{"formula": "Ca3Ag8", "sg": "Im-3m", "case": "dilute Si solute", "xc": "r2SCAN meta-GGA", "remark": "it replaces Ag; with a chemical potential of -0.1 eV for the replaced atom", "solution energy referenced to the solute's elemental chemical potential [eV]": -0.13}
{"formula": "CrNiSi", "sg": "Pnma", "case": "single bismuth impurity atom", "xc": "r2SCAN meta-GGA", "remark": "it replaces Si; with a chemical potential of -0.9 eV for the replaced atom", "solution energy referenced to the solute's elemental chemical potential [eV]": 2.15}